First-principles data

Compound, Space group, Case, Functional, Result
scheelite-type ScVO4, I41/a, -, r²SCAN, average frequency weighted by the Sc partial VDOS 234 1/cm; average frequency weighted by the V partial VDOS 390 1/cm; average frequency weighted by the O partial VDOS 447 1/cm
tetragonal GeO₂, -, vacancy–vacancy complex (Vac_O–Vac_O), r²SCAN, double donor level (+1/+2) above Ev 2.02 eV; donor level (0/+1) above Ev 2.05 eV
Rb₂YSbSe₂S₂, R3̄m, -, DD-r2SCANH with spin-orbit coupling, calculated Eg 1.69 eV
Sc6SnP2S3, C2/m, -, r²SCAN, scandium 3d density of states at the Fermi energy per eV per scandium atom 0.55; tin 5s density of states at the Fermi energy per eV per tin atom 0.003; tin 5p density of states at the Fermi energy per eV per tin atom 0.25; phosphorus 3p density of states at the Fermi energy per eV per phosphorus atom 0.058; sulfur 3p density of states at the Fermi energy per eV per sulfur atom 0.059